First-principles data

Q: What does r²SCAN+U give for CoO8RaS2 (space group P-1)?
A: The calculated bandgap is 3.8 eV.

Task: estimate the HSE06 result for KBrCl6 (space group C2/m) (+1.5% shear strain between [100] and [010]) (remark: doubtful: the step to a band edge, which was taken from another method's bands, may not hold here).
Answer: calculated bandgap 3.1 eV

Q: What does GW (G₀W₀@r²SCAN) give for spinel MgS4Y2 (space group Fd-3m)?
A: The calculated bandgap is 3.6 eV.
In experiments on MgS4Y2 (phase not stated), the band gap is 2.38 eV (monoclinic).

Q: What does evGW@r²SCAN give for BaPb3Ga4O10 (space group P1)?
A: The calculated bandgap is 4.1 eV.

Q: What does r2SCAN give for B2Cr2Fe (space group Cmmm)?
A: The calculated bandgap is 0.0 eV.

Q: What does ωB97X give for C3Si2Ti (space group P63mc) (uniaxial strain ∥ [0001]: +3%)?
A: The calculated bandgap is 6.0 eV.

Q: What does HSE06 give for AsFLi4 (space group Cmc21)?
A: The calculated bandgap is 2.6 eV.

Q: What does r2SCAN give for Cr2GeMnN (space group I4/mcm)?
A: The calculated bandgap is 0.0 eV.

Q: What does HSE06 give for Al2H12K3Na2Rb (space group P-4m2)?
A: The calculated bandgap is 3.4 eV.

Task: estimate the HSE06 result for As2BaFe2 (space group I4/mmm).
Answer: calculated bandgap 0.3 eV
In the lab, As2BaFe2 (phase not stated) shows a band gap of 0 eV (a metal, no gap).

Task: estimate the r2SCAN result for Cu2F8LaRb (space group I422).
Answer: calculated bandgap 2.5 eV

Task: estimate the HSE06+D3(BJ) result for Pt2SSe5Ta (space group Cm).
Answer: calculated bandgap 0.0 eV